orthorhombic Mg2CdS3 [Fdd2, orthorhombic], Cd-on-Mg antisite (CdMg), site 8a at 0 0 0.5, in the growth that favours it most by r2SCAN with HSE06 band edges → formation energy with Fermi level in mid gap -0.01 eV